When C₁₈H₁₆S₂ (No. 14) is calculated with rVV10, the cell volume (72 atoms) is 701.0 Å³.
We ran DFT-r2SCAN on Nb₂AcK₂O₇ (No. 139) and found that its cell volume is 354.2 Å³ and its number of atoms in the cell is 24.
When WSnLi₂Te₆ (No. 146) is calculated with DFT-PBEsol, the cell volume (hexagonal axes) is 868.1 Å³ and the number of atoms in the cell is 30.
We ran optB88-vdW on ZnIrBa₂N (No. 123) and found that its cell volume is 125.4 Å³ and its number of atoms in the cell is 5.
We ran DFT-PBEsol on Zn₂PdBa (No. 160) and found that its cell volume (hexagonal axes) is 282.1 Å³ and its number of atoms in the cell is 12.
We ran r²SCAN+rVV10 on GaCdAg₂Se₄ (No. 31) and found that its cell volume (Z = 2) is 409.6 Å³ and its volume per atom is 25.60 Å³.
We ran DFT-r2SCAN on V5Pb (Cmmm) and found that its cell volume (12 atoms) is 178.1 Å³ and its volume per atom is 14.84 Å³.
When Al₃AgTi₂ (No. 156) is calculated with MS-PBEl, the cell volume (6 atoms) is 101.5 Å³ and the volume per atom is 16.91 Å³.